{"compound": "CSi7", "space_group": "Pmm2", "method": "r²SCAN", "min. optical phonon freq. at Γ (imag. as negative) [1/cm]": 139.4, "direction-averaged CLTE at 300 K [ppm/°C]": 3.288, "Grüneisen γ(300 K)": 0.603, "isobaric heat capacity C_p at T = 300 K [J/(mol K)]": 150.32, "entropy at 298.15 K [J/(mol K)]": 132.56}
{"compound": "Ni3Co3V2", "space_group": "Pmmm, #47", "method": "r²SCAN", "energy above hull (E_hull) [meV per atom]": 36, "cohesive energy (E_coh) [eV per atom]": 4.80, "D(E_F) [per eV per atom]": 0.58, "bare electronic specific heat coefficient γ [mJ/(mol K²)]": 10.88, "mass density [g/cm3]": 8.65}
{"compound": "Co4LuYGe4", "space_group": "Cmmm, #65", "method": "PBEsol+DMFT", "γ [mJ/(mol K²)]": 18.04}
{"compound": "HfZrCu6", "space_group": "Pmm2", "method": "r²SCAN", "energy above hull (E_hull) [meV per atom]": 42, "cohesive energy (E_coh) [eV per atom]": 4.56, "D(E_F) [per eV per atom]": 0.54, "bare electronic specific heat coefficient γ [mJ/(mol K²)]": 10.24, "mass density [g/cm3]": 9.63, "formation enthalpy with spin-orbit coupling [eV per atom]": -0.135}
{"compound": "HgIn2Se4 (mercury indium selenide)", "space_group": "I-4, #82", "method": "GGA-PBEsol", "direction-averaged CLTE at 300 K [ppm/°C]": 8.993, "Grüneisen γ(300 K)": 0.557, "isobaric heat capacity C_p at T = 300 K [J/(mol K)]": 169.12, "entropy at 298.15 K [J/(mol K)]": 305.06}
{"compound": "Sc4Cu3Au2", "space_group": "C2/m", "method": "r²SCAN", "energy above hull (E_hull) [meV per atom]": 86, "cohesive energy (E_coh) [eV per atom]": 4.29, "D(E_F) [per eV per atom]": 0.58, "bare electronic specific heat coefficient γ [mJ/(mol K²)]": 12.24, "mass density [g/cm3]": 8.06, "formation enthalpy with spin-orbit coupling [eV per atom]": -0.464}
{"compound": "AlAgMg6Ba2", "space_group": "R-3m, #166", "method": "r²SCAN", "energy above hull (E_hull) [meV per atom]": 70, "cohesive energy (E_coh) [eV per atom]": 2.17, "D(E_F) [per eV per atom]": 0.46, "bare electronic specific heat coefficient γ [mJ/(mol K²)]": 10.9, "mass density [g/cm3]": 3.10}
{"compound": "double perovskite WCoCa2O6", "method": "r2SCAN+U", "isochoric molar heat capacity at 50 K [J/(mol K)]": 26, "isochoric molar heat capacity at 100 K [J/(mol K)]": 82, "isochoric molar heat capacity at 200 K [J/(mol K)]": 158, "isochoric molar heat capacity at 298 K [J/(mol K)]": 195, "isochoric molar heat capacity at 600 K [J/(mol K)]": 233, "isochoric molar heat capacity at 1000 K [J/(mol K)]": 243}